[HSE06] PbCdSe2 [P-4m2]: frequency of the lowest Γ-point optical mode (negative values denote imaginary frequencies) = -28.65 1/cm
[r2SCAN] NaHS (sodium bisulfide) [I4/m], +1.2% (001) biaxial strain: frequency of the lowest Γ-point optical mode (negative values denote imaginary frequencies) = 38.58 1/cm, relative permittivity εr (electronic contribution, averaged over directions) = 3.186, zero-frequency electronic refractive index (directional average) = 1.785, birefringence Δn (ne − no) = -0.075